First-principles data

Formula	Space group	Case	experiment	Functional	Result
Ga2TeS2	Cc	-	-	r2SCAN	distance to the convex hull 76 meV atom⁻¹; cohesive energy per atom 3.39 eV atom⁻¹; volumetric mass density 4.38 g/cm^3; formation enthalpy with spin-orbit coupling -0.620 eV atom⁻¹
HTT La2NiO4	-	biaxially strained by +2% in the (001) plane	unstrained La2NiO4 (phase not stated): ordered moment 1.68 μB (for Ni, neutron diffraction)	r2SCAN	maximum local spin moment 1.670 μ_B; E_strain 7.546 meV atom⁻¹; average in-plane normal stress (+ tensile, − compressive) 4.728 GPa
Na2Li2PtO4	C2/m	-	-	HSE06	calculated electronic band gap 3.11 eV
Rb2P2S6	Immm	-	-	r2SCAN	net magnetic moment μ 0.00 μB/atom